At the r2SCAN+U level, magnesium manganese fluoride (MgMn<sub>2</sub>F<sub>6</sub>) in No. 148 shows a μ_Mn of 4.20 μ_B and a μ_F of 0.05 μ_B.
At the r2SCAN+U level, protactinium plutonium oxide (Pa<sub>3</sub>PuO<sub>8</sub>) in No. 221 shows a μ_Pa of 0.52 μ_B and a μ_Pu of 4.43 μ_B.
According to r²SCAN, potassium nickel neptunium oxide (K<sub>2</sub>NiNp<sub>3</sub>O<sub>12</sub>) in No. 12 has a μ_Ni of 1.59 μ_B.
According to r2SCAN+U, Cl10 Cs3 Np2 O1 in No. 12 has a μ_O of -0.13 μ_B.
According to r2SCAN+U, Rb3Cu2InF9 in C2/m has a μ_Cu of 0.42 μ_B.
According to r²SCAN, intermetallic TiVRu<sub>2</sub> in No. 123 has a μ_V of 0.78 μ_B and a μ_Ru of -0.10 μ_B.
At the r²SCAN level, TaWO6 in Fm-3m shows a μ_Ta of -0.03 μ_B, a μ_W of -0.05 μ_B and a μ_O of 0.18 μ_B.
At the r²SCAN level, yttrium aluminum antimonide (Y<sub>4</sub>AlSb) in No. 216 shows a μ_Al of 0.06 μ_B.